Calculated properties

Crystal  Symmetry  Functional  Highest phonon frequency calculated with r2SCAN [1/cm]  r2SCAN phonon entropy Sph(298 K) [J/(mol K)]  r2SCAN imaginary soft-mode frequency (most negative value, 0 if none) [1/cm]  RMS displacement of Te along one axis at 0 K (r2SCAN) [angstrom]  Centroid of the Te-projected phonon DOS calculated with r2SCAN [1/cm]  Mean force constant of Te (r2SCAN) [N/m]
GaInTe  No. 156  r2SCAN+rVV10, harmonic  141  147.9  0  0.042  85  59
InSb4Te7  No. 164  r2SCAN+rVV10, harmonic  172  584  0  0.0415  88  63